First-principles data

Q: What does r2SCAN give for HgZn2Se3 [Cc]?
A: The volume of the conventional unit cell is 594.0 Å³ and the number of formula units Z is 4.

Task: estimate the r²SCAN+rVV10 result for Te4O9 [R-3].
Answer: volume of the conventional unit cell (hexagonal axes) 1090 Å³, number of formula units Z 6 and volume per atom 13.97 Å³

Q: What does r2SCAN give for Ta<sub>2</sub>O<sub>5</sub> [Pmm2]?
A: The volume of the conventional unit cell is 173.6 Å³, the number of formula units Z is 2 and the volume per atom is 12.40 Å³.

Q: What does r²SCAN+rVV10 give for RhC4N3 [Fmmm]?
A: The volume of the conventional unit cell (Z = 8) is 890.2 Å³.

Task: estimate the HSE06 result for SrCaMg<sub>3</sub>Ga [R3m].
Answer: volume of the conventional unit cell (hexagonal axes, Z = 3) 497.1 Å³ and volume per atom 27.61 Å³

Q: What does PBEsol give for Mg3La2Zn3 [R3m]?
A: The volume of the conventional unit cell (hexagonal axes) is 533.6 Å³, the number of formula units Z is 3 and the volume per atom is 22.23 Å³.

Q: What does LDA give for ordered Ge<sub>0.75</sub>Si<sub>0.25</sub> [R3m]?
A: The volume of the conventional unit cell (hexagonal axes, 12 atoms) is 263.3 Å³.

Task: estimate the r2SCAN result for Zn<sub>3</sub>Cd<sub>2</sub>In<sub>2</sub>S<sub>8</sub> [F222].
Answer: volume of the conventional unit cell 1390 Å³, number of formula units Z 4 and volume per atom 23.16 Å³